Computed values

* Pd2GeSb (P21/m): r2SCAN V/N 18.5 Å³ per atom
* NiIrO4 (Cmmm): r2SCAN average spin moment ms per Ni site including the moments it induces 1.67 Bohr magnetons, average spin moment ms per Ir site including the moments it induces 0.53 Bohr magnetons
* ordered Mg0.2Zn0.8Se (I-4): r2SCAN minimum optical phonon frequency ω_min at the Γ point (imaginary modes negative) 76.26 cm⁻¹, ⟨ε∞⟩ 5.881, long-wavelength index of refraction (isotropic average) 2.425, optical birefringence (extraordinary minus ordinary) -0.001
* Tm3Sc2Al3O12 garnet: r2SCAN lattice contribution to the thermal conductivity along a at 300 K (Boltzmann transport, r2SCAN functional) 4.35 W/(m·K), r2SCAN lattice thermal conductivity κL in the b direction at 300 K from the phonon Boltzmann equation 4.35 W/(m·K), κL along c at 300 K (r2SCAN-BTE) 4.35 W/(m·K), MFP below which phonons contribute 50% of κ_lat at 300 K (r²SCAN, BTE) 104.4 nm, κL (avg., isotopically pure, 300 K, r2SCAN-BTE) 4.40 W/(m·K), Γ_4ph/Γ_total of heat-carrying phonons at 300 K (r2SCAN, BTE) 5.4 %
* polar orthorhombic zirconia, Ag dopant on a Zr site (Ag_Zr): HSE06 zero-phonon line for electron capture in charge state -2 2.84 eV, Franck–Condon relaxation energy on electron trapping by the -2 charge state 1.11 eV, average phonon energy ⟨ħω⟩ for electron trapping at a defect of charge -2 65 meV, lower-bound Huang-Rhys factor for capture of an electron by the defect with charge -2 16.9, classical ΔEb for nonradiative electron capture at charge -2 0.68 eV, free-to-bound emission peak (radiative electron capture, initial q = -2) 1.73 eV
* SrSnV2O8 (C2/c), Sn vacancy (Vac_Sn), in the growth that favours it most: r²SCAN with HSE06 band edges (remark: further charges may be stable) formation energy at the VBM for charge state -4 17.74 eV
* Y3In3HfSe8 (R-3m): r²SCAN+rVV10 and r²SCAN ν of the strongest IR band 159 cm⁻¹, integrated intensity of the strongest infrared absorption band 1522 km/mol, total infrared absorption intensity 4974 km/mol, highest polar longitudinal optical phonon frequency 230 cm⁻¹
* Tm3Ir3Ga8 (Immm), 193Ir Mössbauer resonance: r2SCAN mean isomer shift δ with respect to metallic iridium -0.22 mm/s
* Ti4O3N (Pm-3m): r2SCAN (remark: has imaginary modes) most imaginary phonon frequency -248 cm⁻¹, phonon cutoff frequency 535 cm⁻¹
* NaMoIn2F6 (Fm-3m): MACE-MPA-0 (machine-learned potential) (remark: without LO-TO splitting) highest optical phonon frequency at Γ 482 cm⁻¹
* (110)-oriented NbW9 surface (Cmmm): r2SCAN WF 4.36 eV
* beryllium (Be) (P63/mmc): B3LYP c33 385 GPa, c44 179 GPa, c66 143 GPa; vs expt.: C33 = 336.4 GPa (hcp, single crystal, 298 K), C44 = 162.5 GPa (hcp, single crystal, 298 K), C66 = 132.8 GPa (hcp, 300 K)
* C13H10BrClN2PdS (P-1): r²SCAN+rVV10 S-site Vzz -21.0 ×10²¹ V/m², (Vxx − Vyy)/Vzz at the S site 0.69, magnitude of the S quadrupole coupling constant 35.3 MHz, highest pure quadrupole resonance frequency of sulfur 19.0 MHz, Br-site Vzz 32.7 ×10²¹ V/m², (Vxx − Vyy)/Vzz at the Br site 0.35
* Ba8IrPt2Au (Cmmm): r2SCAN unscreened Drude ħω_p 1.71 eV, lowest unscreened intraband plasma energy over electric-field directions 1.58 eV, energy of the lowest-lying plasmon 6.91 eV, quasi-static Q_LSPR (−ε1/ε2) at 633 nm 0.40, opaque-surface solar absorptance α_sol 53 %, visible light transmission (VLT) through a 10 nm film 51 %
* SrCuCoF6 (C2): r²SCAN+U and HSE06 (remark: signs depend on the cell's orientation) piezoelectric tensor component e34 -0.02 C/m2, piezoelectric tensor component e36 -0.19 C/m2
* Ag5Zn7 (C2/m): r2SCAN single-crystal elastic constant C11 119 GPa, single-crystal elastic constant C12 95.6 GPa, single-crystal elastic constant C13 78.3 GPa, single-crystal elastic constant C22 134 GPa, single-crystal elastic constant C23 73.4 GPa, single-crystal elastic constant C33 168 GPa
* InAl2B2BiSb4 (Imm2): PBEsol V/N 25.1 Å³ per atom
* PtSi3As2 (P1), Ge on As's site, site 1a at 0.44 0.69 0.31, in the growth that favours it most: r²SCAN with HSE06 band edges formation energy at the VBM for charge state 0 0.86 eV, formation energy at the VBM for charge state -1 0.87 eV
* ZnInVO4 (C2/m): r²SCAN+U E above hull 60 meV/atom, ρ_calc 5.99 g/cc
* In2CuMnS4 (Amm2): PBEsol magnetization M 0.52 μ_B/atom
* C26H42N4 (P-1): r²SCAN+rVV10 incompressibility 12 GPa
* Mn3Fe2 (R-3m): r2SCAN N(EF) 0.74 per eV per atom
* CdSiAsP (I212121), at 600 K: r2SCAN upper cut-off frequency enclosing 50% of the integrated spectral thermal conductivity κ(ω) for 100 nm grains 46 cm⁻¹, upper cut-off frequency enclosing 90% of the integrated spectral thermal conductivity κ(ω) for 100 nm grains 159 cm⁻¹
* (110)-oriented Ta2Nb2CrN5 surface (I4mm), 4.3 Å film: PBEsol+DMFT (remark: not the ground state) maximum long-time d-shell magnetic moment in the paramagnetic phase 3.353 Bohr magnetons, maximum short-time (τ = 0) d-shell moment 3.604 Bohr magnetons
* AgOs(PO4)2 (C2/m): HSE06 calculated smallest valence-to-conduction band separation at the same k-point 1.61 eV
* BiCu2O2(AsO4) (Pnma), at 300 K: r2SCAN median group velocity of heat-carrying phonons along the direction of highest thermal conductivity 1.5 km s⁻¹, median heat-carrier lifetime in the most thermally conductive direction 5.0 ps
* Mg2Cu3Al (P63/mmc): r2SCAN optical absorption per unit volume of a small spherical particle in water between 400 and 700 nm 13 μm²/μm³, optical absorption per unit volume of a small spherical particle in water between 700 and 1350 nm 3.7 μm²/μm³
* ZrSSe on SiH: r²SCAN+rVV10 (remark: unreliable, as it has next to no gap) interlayer adhesion energy 8.68 meV/Å^2, interlayer spacing 2.74 Å, interface dipole 0.0749 eV
* V2P4S13 (P-1): r²SCAN+rVV10 magnetization M 0.00 μ_B/atom
* Ba2SrCaTe4 (P2/m), holes: r²SCAN + spin-orbit coupling peak τ-scaled power factor σS²/τ at 300 K 5.6 ×10¹⁰ W/(m K² s), peak τ-scaled power factor σS²/τ at 600 K 16 ×10¹⁰ W/(m K² s), peak τ-scaled power factor σS²/τ at 900 K 27 ×10¹⁰ W/(m K² s)
* ScNi4In (Cmmm): r2SCAN formation energy per atom -0.25 eV atom⁻¹
* Tl2HgSnTe4 (I-42m): r²SCAN+rVV10 shear modulus μ 14.6 GPa, elastic modulus 37.1 GPa, Poisson coefficient 0.27, ρ_calc 7.90 g/cc, bulk modulus (K) 26.6 GPa, Ranganathan–Ostoja-Starzewski anisotropy index 0.24